Computed values

Compound; Space group; Functional; Result
full-Heusler LuNi2Sn; -; r2SCAN; "volume of the conventional unit cell (Z = 4) 255.1 Å³; volume per atom 15.94 Å³"
C14H16CdI2N4O2; C2/c, no. 15; r2SCAN+rVV10; "volume of the conventional unit cell 1789 Å³; number of atoms in the cell 156"
ScTaMo2; P2/m, no. 10; PBE; "volume of the conventional unit cell 69.98 Å³; number of atoms in the cell 4; volume per atom 17.50 Å³"
Hf3NiPt2Sn3; Imm2, no. 44; r2SCAN; "volume of the conventional unit cell 368.6 Å³; number of formula units Z 2"